According to PET-MAD-S 1.6 (machine-learned potential), CuAg3Sb4S8 [Pm, #6] has a unit cell volume (16 atoms) of 370.5 Å³ and a volume per atom of 23.16 Å³.
According to MACE-MPA-0 (machine-learned potential), ScZn3 [Pm-3m, #221] has a volume of the conventional unit cell of 67.39 Å³ and a number of formula units Z of 1.
According to PET-OMAD-S (machine-learned potential), TaNbC2 [P-6m2, #187] has a cell volume (4 atoms) of 43.66 Å³.
According to PBE+D3(BJ), TaWS4 [P-6m2] has a cell volume V of 108.5 Å³ and a number of formula units Z of 1.
At the PBEsol level, Hf2GeSi3N8 [Cm, #8] shows a volume of the conventional unit cell of 292.7 Å³, a number of formula units Z of 2 and a volume per atom of 10.45 Å³.
At the optB88-vdW level, MgSn3O4 [P4mm, #99] shows a cell volume V of 146.1 Å³ and a number of formula units Z of 1.
According to r2SCAN+SOC, body-centered cubic Ra has a cell volume (2 atoms) of 144.6 Å³ and a volume per atom of 72.31 Å³.
At the PBEsol level, FeAl12 [Im-3] shows a unit cell volume (26 atoms) of 407.8 Å³.
At the SCAN level, Ca3Y [Pm-3m, #221] shows a cell volume (Z = 1) of 159.6 Å³.
According to HSE06, Eu2Zn7Al [P-4m2, #115] has a cell volume (Z = 1) of 204.8 Å³.
According to r2SCAN+U, Rb5Mn6F17 [Immm, #71] has a unit cell volume of 903.3 Å³ and a number of formula units Z of 2.
According to HSE06, Ga2AlP2Sb [Imm2, #44] has a conventional cell volume of 276.1 Å³ and a number of atoms in the cell of 12.
At the LDA level, NbNi6Ga [P-6m2] shows a volume of the unit cell (Z = 1) of 89.45 Å³.
According to PET-OMat-S (machine-learned potential), vacancy-ordered double perovskite Cs2SnI6 has a unit cell volume (Z = 4) of 1755 Å³.
According to PBEsol+D3, SrHBr [P4/nmm, #129] has a volume of the conventional unit cell (6 atoms) of 121.8 Å³.
According to PBEsol, B32 LiAl has a volume of the conventional unit cell of 252.4 Å³ and a number of formula units Z of 8.